{"compound": "Bi4Sc5Se", "system": "thin film exposing the (001) face, thickness: approx. 15 Å, indexing: ordered cell", "method": "HSE06 hybrid DFT", "remark": "doubtful", "E_vac − EF [eV]": 3.85}
{"compound": "delafossite CoPdO2", "space_group": "R-3m", "method": "r2SCAN+U", "distance between the nearest cobalt and oxygen atoms [Å]": 1.90, "distance between the nearest palladium and oxygen atoms [Å]": 1.99}
{"compound": "CaH2O7P2", "space_group": "C2/c, No. 15", "system": "O(i), under the most favorable growth conditions for the defect", "method": "r2SCAN with HSE06 band edges", "defect formation energy E^f for a mid-gap Fermi level [eV]": 1.80}
{"compound": "ClCu2S", "space_group": "P-3m1, No. 164", "method": "r2SCAN meta-GGA", "width of the transparency window above the lowest plasmon [eV]": 0.15, "width of the spectral range with hyperbolic behavior [eV]": 0.20, "chroma in the L*a*b* color space": 11, "CIELAB lightness": 34, "colour coordinate a*": 10, "b* color value (+ yellow, − blue)": 4}
{"compound": "As2Br2MoW", "space_group": "P3m1, No. 156", "system": "(0001) in-plane biaxial strain of +2%, no out-of-plane cell relaxation", "method": "vdW-DF", "calculated lowest direct bandgap [eV]": 0.801}
{"compound": "Br7IPa3", "space_group": "P3m1, No. 156", "method": "r2SCAN+rVV10", "hull distance [meV/atom]": 76, "cohesive energy [eV per atom]": 4.40, "ρ [g/cm^3]": 6.53, "DFT+SOC formation energy [eV per atom]": -1.439}
{"compound": "InAlN2", "space_group": "P3m1", "system": "at 2 GPa", "method": "DFT (PBEsol)", "lowest optical-branch frequency at the BZ center (negative for an imaginary mode) [cm^-1]": 140.9, "lattice thermal conductivity at 300 K, averaged over x, y and z [W/m-K]": 94.22, "basal-plane (⊥ c) lattice thermal conductivity at T = 300 K [W/m-K]": 102.6, "κL,c(300 K) [W/m-K]": 77.47, "mean κ_lat of the monoisotopic crystal at T = 300 K [W/m-K]": 95.26}
{"compound": "hexagonal YCu5(10-10)/β-Ta2N(10-10) junction", "method": "r2SCAN+rVV10", "ideal work of separation [J/m2]": 3.40, "minimum distance across the interface d_min [Å]": 2.04, "Φ(YCu5) − Φ(Ta2N) [eV]": 0.09}
{"compound": "Ag2Lu", "space_group": "I4/mmm, No. 139", "method": "rVV10", "ΔEf [eV per atom]": -0.33}
{"compound": "AgY2ScC", "space_group": "P4/mmm", "system": "on the lattice of MgY2ScC", "method": "r2SCAN meta-GGA", "density of electronic states g(E) within roughly 0.2 eV on either side of the Fermi level [states/eV per atom]": 1.088}
{"compound": "Sc4NiPd2", "space_group": "R-3m", "method": "r2SCAN meta-GGA", "number of 3d electrons per scandium atom in filled states": 1.8, "band center ε_3d − EF of occupied Sc states [eV]": -2.07, "number of 3d electrons per nickel atom in filled states": 8.9, "band center ε_3d − EF of occupied Ni states [eV]": -2.05, "number of 4d electrons per palladium atom in filled states": 9.2, "band center ε_4d − EF of occupied Pd states [eV]": -4.06}
{"compound": "Li2Mg2(SO4)3", "space_group": "Pbcn", "system": "interstitial Li, in the growth that favours it most", "method": "r2SCAN with HSE06 band edges", "remark": "further charges may be stable", "defect formation energy E^f for a mid-gap Fermi level [eV]": 1.18}
{"compound": "Rb3KNa2Bi2", "space_group": "P3m1", "method": "r2SCAN+rVV10 shifted to the HSE06 gap", "calculated E_onset − Eg [eV]": 0.23, "direct optical absorption onset E_onset at 10 μm⁻¹ [eV]": 1.78, "α_dir(589 nm) [per μm]": 36, "ideal solar cell efficiency for a 0.5 μm thick absorber with direct absorption only [%]": 7.8}
{"compound": "La2O2Te", "space_group": "I4/mmm, No. 139", "system": "N(Te), under the most favorable growth conditions for the defect", "method": "r2SCAN with HSE06 band edges", "formation energy (charge 0, Fermi level at VBM) [eV]": 2.61, "formation energy (charge -1, Fermi level at VBM) [eV]": 4.18}
{"compound": "La2Pd6Si3", "space_group": "P-62m, No. 189", "method": "r2SCAN meta-GGA", "resistivity × MFP, worst axis [×10⁻¹⁶ Ω m²]": 23.3}
{"compound": "N2O3Ti3", "space_group": "Cmcm, No. 63", "method": "r2SCAN meta-GGA", "Fröhlich effective mass for holes [m₀]": 0.97, "electron Fröhlich mass [m₀]": 1.4}
{"compound": "CuMgTiZn", "space_group": "F-43m, No. 216", "system": "at p = 20 GPa", "method": "PET-OMat-S (machine-learned potential)", "volume [Å3/atom]": 13.2}
{"compound": "C9H6O2", "space_group": "P-1", "method": "HSE06 hybrid DFT", "calculated band gap [eV]": 3.58}
{"compound": "Al2CoCu2", "space_group": "I4/mmm, No. 139", "method": "TASK", "net magnetic moment μ [μB per atom]": 0.32}
{"compound": "CuHPSr", "space_group": "P4/nmm, No. 129", "method": "r2SCAN+rVV10, for the best-conducting or the mean polarisation", "lowest plasmon energy (best-conducting or mean polarization) [eV]": 1.64}
{"compound": "glassy Si0.62Al0.38OxNy (N/(N+O) = 0.62)", "method": "r2SCAN+rVV10", "remark": "a learned potential made the glass", "harmonic vibrational heat capacity per unit mass at 100 K [J/g·K]": 0.193, "harmonic vibrational heat capacity per unit mass at 150 K [J/g·K]": 0.353, "harmonic vibrational heat capacity per unit mass at 200 K [J/g·K]": 0.498, "harmonic vibrational heat capacity per unit mass at 250 K [J/g·K]": 0.623, "harmonic vibrational heat capacity per unit mass at 300 K [J/g·K]": 0.726, "harmonic vibrational heat capacity per unit mass at 400 K [J/g·K]": 0.878}
{"compound": "C12H17NO3", "space_group": "P-1, No. 2", "method": "r2SCAN+rVV10", "number of 2p electrons per carbon atom in filled states": 2.8, "VBM-referenced center of mass of the occupied C 2p partial DOS [eV]": -4.87, "number of 1s electrons per hydrogen atom in filled states": 0.7, "VBM-referenced center of mass of the occupied H 1s partial DOS [eV]": -5.25, "number of 2p electrons per oxygen atom in filled states": 4.5, "VBM-referenced center of mass of the occupied O 2p partial DOS [eV]": -4.50}
{"compound": "CsFe2KS4", "space_group": "C2, No. 5", "method": "r2SCAN+rVV10", "calculated band gap [eV]": 1.24}
{"compound": "CsS2Sm", "space_group": "R-3m, No. 166", "system": "calculated at 300 K", "method": "r2SCAN+rVV10", "phonon thermal conductivity (κph) [W/m-K]": 3.6, "lattice thermal conductivity κ_pure of isotopically pure material [W/m-K]": 3.7, "lattice thermal conductivity κL for 100 nm grains [W/m-K]": 2.6, "lattice thermal diffusivity αL [mm²/s]": 2.7, "CV [MJ/(m³ K)]": 1.31, "heat-capacity-weighted relative anharmonic linewidth (% of phonon frequency)": 1.7}